DFT results

At the DFT-r2SCAN level, PbAs2O6 (#162) shows a vibrational contribution to the entropy at 50 K of 18.0 J/(mol K), a vibrational contribution to the entropy at 100 K of 49.5 J/(mol K), a vibrational contribution to the entropy at 200 K of 111.6 J/(mol K), a vibrational contribution to the entropy at 298 K of 167.4 J/(mol K), a vibrational contribution to the entropy at 600 K of 297.0 J/(mol K) and a vibrational contribution to the entropy at 1000 K of 404.1 J/(mol K).
At the DFT-r2SCAN level, Cr2MnPd9 (#123) shows an energy above the convex hull of 8 meV/atom, an atomization energy per atom of 4.15 eV/atom, a total DOS at the Fermi energy of 1.16 per eV per atom, a bare linear specific-heat coefficient γb of 32.8 mJ/(mol K²) and a D_calc of 10.46 g/cm^3.